DFT results

Crystal & Space group & Case & Functional & Result \\
\hline
YNi$_4$As$_2$ & P4$_2$/mnm, No. 136 & - & r2SCAN & incompressibility 160 GPa \\
HgZnSSe & R3m, No. 160 & -1.5% biaxial strain in the (0001) plane & Stillinger-Weber (force field) & lowest optical-branch frequency at the BZ center (negative for an imaginary mode) 74.76 cm⁻¹ \\
C16H14CuI2N2O5 & P-1 & - & r2SCAN+rVV10 & closest H–O contact distance 0.98 Å; closest H–C contact distance 1.08 Å; closest C–O contact distance 1.24 Å; closest N–C contact distance 1.32 Å; C–C nearest-neighbor distance 1.36 Å; closest Cu–O contact distance 1.95 Å \\
TlMgF$_5$ & C2/c, No. 15 & - & r2SCAN & m* of holes at 10° from the a-axis 5.7 mₑ; valence-band hole effective mass at an angle of 10° to the reciprocal axis c* 15 mₑ; hole eff. mass (b direction) 21 mₑ \\